DFT results

r²SCAN predicts that Cs2BaCd2Se4 (C2/m) has a Debye temperature from elastic constants of 156.2 K.
PBEsol predicts that Nb5Ti (C2/m) has a Debye temperature from elastic constants of 236.1 K.
PBEsol predicts that MgHg2Zn3Te6 (P3m1) has a Debye temperature from elastic constants of 173.9 K.
SevenNet-0 (machine-learned potential) gives Ni2N (Pnnm) (remark: doubtful: it relaxed to a cell whose proportions differ from the given one's by over 8%) a Debye temperature from elastic constants of 288.0 K.
MACE-MPA-0 (machine-learned potential) predicts that Cu3AuLi16 (I4/m) has a Debye temperature from elastic constants of 248.3 K.
PET-OMat-S (machine-learned potential) predicts that CdPb3Se4 (Pm-3m) has a Debye temperature from elastic constants of 191.9 K.
HSE06 predicts that CaTaO3 (P4/mbm) has a Debye temperature from elastic constants of 477.1 K.
r²SCAN predicts that AuPO4 (C2/c) has a Debye temperature from elastic constants of 246.9 K.
r²SCAN predicts that SrLaPd2As2 (Imm2) has a Debye temperature from elastic constants of 270.0 K.
r²SCAN predicts that K2C4N4IBr (C2/m) has a Debye temperature from elastic constants of 153.2 K.
PET-OMat-S (machine-learned potential) gives In4AlAs5 (Cm) a Debye temperature from elastic constants of 255.3 K.
EAM (force field) predicts that Ti2Co5Cu (I4/mmm) has a Debye temperature from elastic constants of 379.4 K.
MACE-MPA-0 (machine-learned potential) predicts that Ba4Zn3CdSn4 (Imm2) has a Debye temperature from elastic constants of 195.0 K.
PBEsol gives LiTlGeF6 (P312) a Debye temperature from elastic constants of 217.2 K.
PBEsol gives NaLiCdTiO4 (I-4) a Debye temperature from elastic constants of 344.7 K.
PBEsol predicts that RbKCdO2 (I4mm) has a Debye temperature from elastic constants of 212.6 K.
PBEsol predicts that MoAs (Cmcm) has a Debye temperature from elastic constants of 422.6 K.